Ni3RhCu [P21/m, monoclinic] by r2SCAN => magnetisation 0.61 T, spin polarisation at Fermi level -64 %
Zr3Mn2Ni4 [P-1] by r2SCAN => magnetisation 0.46 T, spin polarisation at Fermi level -20 %
Ni2Pt4Cu3 [C2/m] by r2SCAN => magnetisation 0.26 T, spin polarisation at Fermi level -43 %
Hg2TcF5 [C2/m] by r²SCAN+rVV10 => magnetisation 0.27 T, spin polarisation at Fermi level 37 %
Tl3Pu2HfSe6 [C2/m, monoclinic] by r²SCAN+rVV10 => magnetisation 0.38 T, spin polarisation at Fermi level 100 %
NbVZn4 [F-43m] by r2SCAN => magnetisation 0.099 T, spin polarisation at Fermi level -55 %
HfFe5B2 [Immm, orthorhombic] by r2SCAN => magnetisation 1.43 T, spin polarisation at Fermi level 9 %
Cs2NaUBr6 [Fm-3m, cubic] by r²SCAN+U => magnetisation 0.091 T
CoP2O6 (cobalt metaphosphate) [C2/c, monoclinic] by r²SCAN+U => magnetisation 0.16 T
Mg2TiPt3 [P4/mmm, tetragonal] by r2SCAN => magnetisation 0.082 T, spin polarisation at Fermi level 26 %
Mg4Ni3Cu [P4/mmm, tetragonal] by r2SCAN => magnetisation 0.066 T, spin polarisation at Fermi level -5 %
Gd3CuO6 [P-1] by r²SCAN+U => magnetisation 0.00 T, lead of parallel spins over the best other order -3 meV per magnetic atom
FeNi12Ge3 [P4/mmm, tetragonal] by r2SCAN => magnetisation 0.43 T, spin polarisation at Fermi level -54 %
YMnCrO6 [P-31c, trigonal] by r²SCAN+U => magnetisation 0.46 T
Ni2In-type europium(II) hydride by r2SCAN => magnetisation 2.16 T, spin polarisation at Fermi level 100 %
Cr2Mn3Ga [P4/mmm, tetragonal] by r2SCAN => magnetisation 0.66 T, spin polarisation at Fermi level -14 %
ZrMnNi [Amm2] by r2SCAN => magnetisation 0.66 T, spin polarisation at Fermi level -12 %
Cu3Se2 [R32] by r2SCAN => magnetisation 0.079 T, spin polarisation at Fermi level -12 %
KLiNbBr6 [C2/c, monoclinic] by r²SCAN+rVV10 => magnetisation 0.041 T
Y2Ni5Pt5 [Pmmm, orthorhombic] by r2SCAN => magnetisation 0.21 T, spin polarisation at Fermi level -37 %
CrRhAs2 [Pmn21] by r2SCAN => magnetisation 0.48 T, spin polarisation at Fermi level 15 %
VO2 (vanadium dioxide) [Pnma, orthorhombic] by r²SCAN+U => magnetisation 0.35 T
LaMnNi4H7 [F-43m, cubic] by r2SCAN => magnetisation 0.32 T, spin polarisation at Fermi level 76 %
Ag3MoI2Cl6 [C2/m, monoclinic] by r²SCAN+U+rVV10 => magnetisation 0.037 T, spin polarisation at Fermi level 95 %